Calculations on tetragonal LaRh2Si2 (lanthanum rhodium silicide) (space group I4/mmm) with PET-OMat-S (machine-learned potential) yield a maximum phonon frequency at Γ (simulation cell) of 337.2 cm-1.
Calculations on tetragonal CaIn2Zn3 intermetallic (space group P4/mmm) with r2SCAN yield a maximum phonon frequency at Γ (simulation cell) of 184.5 cm-1.
With r2SCAN, we obtain for AlTaO4 (space group Cmmm) a maximum phonon frequency at Γ (simulation cell) of 859.7 cm-1.
With PET-MAD-S 1.6+D3(BJ) (machine-learned potential), we obtain for monoclinic SrH2Se2 (space group C2/m) a maximum phonon frequency at Γ (simulation cell) of 2454 cm-1.
With PET-OMat-S (machine-learned potential), we obtain for orthorhombic Ba2Sr2SeSTe2 (space group Pmm2) (m/n superlattice, m = 1, n = 1) a maximum phonon frequency at Γ (simulation cell) of 194.6 cm-1.
Calculations on AlB2-type MnB2 (space group P6/mmm) (+1.5% uniaxial strain along [1-100]) with MACE-MPA-0 (machine-learned potential) yield a maximum phonon frequency at Γ (simulation cell) of 858.9 cm-1, an elastic strain energy of 2.229 meV per atom and a uniaxial stress (tension positive) of 6.600 GPa.
Calculations on orthorhombic NaLi2Zr3Rh3Sn3 (space group Imm2) with HSE06 yield a maximum phonon frequency at Γ (simulation cell) of 401.4 cm-1 and a mixing enthalpy with respect to F-43m LiZrRhSn and F-43m NaZrRhSn of 5.416 meV per atom.